Simulation summary

Within PBE+D3, OsAl2 in I4/mmm, #139 is found to have a unit cell volume of 82.08 Å³, a number of atoms in the cell of 6 and a volume per atom of 13.68 Å³.
Within r²SCAN+U, Cs3Co2F9 in P1, #1 is found to have a cell volume V (Z = 1) of 261.7 Å³.
Ni2CuAl3 in P-3m1, #164 was studied in DFT (LDA), where its unit cell volume (6 atoms) equals 70.43 Å³.
DyHoMgS4 in Imma, #74 was studied in DFT-r2SCAN, where its unit cell volume equals 685.2 Å³ and its number of atoms in the cell equals 28.
Within DFT-r2SCAN, Hf2Ge3Sb in P4mm, #99 is found to have a cell volume of 117.8 Å³ and a number of atoms in the cell of 6.
TlSbSe2 in P21/m, #11 was studied in r²SCAN+rVV10, where its unit cell volume (16 atoms) equals 450.1 Å³.
Sc5Ag4Si in P4/mmm, #123 was studied in OFR2, where its unit cell volume equals 191.5 Å³, its number of atoms in the cell equals 10 and its volume per atom equals 19.15 Å³.
Within DFT-PBE, Rb3AuO2 in R-3c is found to have a unit-cell volume (hexagonal axes, 36 atoms) of 947.1 Å³.
Within DFT-r2SCAN, K2ZnGeCl6 in R3, #146 is found to have a unit cell volume (hexagonal axes, Z = 3) of 953.5 Å³ and a volume per atom of 31.78 Å³.
Ba2BiSbO5 in P21, #4 was studied in DFT (LDA), where its cell volume equals 308.3 Å³ and its number of atoms in the cell equals 18.
Within r²SCAN+U, nickel niobate in P42/mnm, #136 is found to have a cell volume V of 203.8 Å³ and a number of formula units Z of 2.
SbVBi2I2 in P-6m2, #187 was studied in PBE+D3(BJ), where its cell volume (Z = 1) equals 171.0 Å³.
RbK3Nb4N8 in P-4, #81 was studied in DFT-HSE06, where its cell volume equals 298.2 Å³, its number of formula units Z equals 1 and its volume per atom equals 18.64 Å³.
Within DFT-r2SCAN, Na2OsSbO6 in P-1, #2 is found to have a unit-cell volume (20 atoms) of 226.8 Å³.
PbMg5Se6 in C2/m, #12 was studied in MACE-MPA-0 (machine-learned potential), where its unit cell volume equals 539.9 Å³ and its number of atoms in the cell equals 24.
Within MACE-MPA-0 (machine-learned potential), BaSr2CaMg4Co4Cd8 in I4/mmm is found to have a volume of the conventional unit cell of 1013 Å³ and a number of formula units Z of 2.